{"formula": "ScCr2B6", "sg": "P6/mmm, hexagonal", "xc": "HSE06", "unit cell volume (Z = 2) [Å³]": 153.3, "volume per atom [Å³]": 8.515}
{"formula": "CaLaAgGe", "sg": "F-43m", "xc": "r2SCAN", "unit cell volume (16 atoms) [Å³]": 410.9}
{"formula": "NiSn4Sb5", "sg": "Fmmm, orthorhombic", "xc": "HSE06", "unit cell volume [Å³]": 1060, "number of formula units Z": 4}
{"formula": "NiAu2Zn", "sg": "P4/mmm, tetragonal", "xc": "r2SCAN", "unit cell volume (Z = 1) [Å³]": 58.60, "volume per atom [Å³]": 14.65}
{"formula": "Pb4Zr2HfTiO12", "sg": "Amm2", "xc": "PBEsol", "unit cell volume (40 atoms) [Å³]": 553.9, "volume per atom [Å³]": 13.85}
{"formula": "RuAlO4", "sg": "P2_1/c, monoclinic", "xc": "PBEsol", "remark": "doubtful", "unit cell volume (Z = 2) [Å³]": 115.9}
{"formula": "LaCu3Te3", "sg": "R-3, rhombohedral", "xc": "r2SCAN", "unit cell volume (hexagonal axes, Z = 6) [Å³]": 1069}
{"formula": "CdZnO2", "sg": "P3m1", "xc": "vdW-DF-C09", "unit cell volume [Å³]": 168.4, "number of formula units Z": 3}
{"formula": "ZnIn9Bi2", "sg": "P4/mmm, tetragonal", "xc": "r2SCAN", "unit cell volume [Å³]": 321.8, "number of atoms in the cell": 12}
{"formula": "FeCoAgPb", "sg": "F-43m, cubic", "xc": "EAM (force field)", "unit cell volume (16 atoms) [Å³]": 273.8}
{"formula": "LaAu2Al", "sg": "R-3m, rhombohedral", "xc": "mBEEF", "unit cell volume (hexagonal axes, 12 atoms) [Å³]": 267.3}
{"formula": "La3Mo2N6", "sg": "I4/mmm", "xc": "r2SCAN", "unit cell volume [Å³]": 320.1, "number of formula units Z": 2}